Calculated properties

We ran r2SCAN, from the Fermi surface on Rh3Pb2S2 in R-3m and found that its average Drude plasma frequency is 2.72 eV. When rhombohedral ScHf3C4 in R-3m, rhombohedral is calculated with r2SCAN, from the Fermi surface, the average Drude plasma frequency is 4.43 eV. When NiAs-type scandium monotelluride in P6_3/mmc, hexagonal is calculated with r2SCAN, from the Fermi surface, the average Drude plasma frequency is 3.09 eV. We ran r2SCAN, from the Fermi surface on orthorhombic Hf11ZrNi12 in Imm2, orthorhombic and found that its average Drude plasma frequency is 3.56 eV. When tetragonal Cu3Be in P4/mmm, tetragonal is calculated with r2SCAN, from the Fermi surface, the average Drude plasma frequency is 8.46 eV. When trigonal Au2InGa2 in P-3m1, trigonal is calculated with r2SCAN+rVV10, from the Fermi surface, the average Drude plasma frequency is 7.86 eV. We ran r2SCAN+rVV10, from the Fermi surface on monoclinic In2SnBi2 in C2/m, monoclinic and found that its average Drude plasma frequency is 7.96 eV. We ran r2SCAN, from the Fermi surface on hexagonal PtNbO2 in P-6m2, hexagonal and found that its average Drude plasma frequency is 4.20 eV.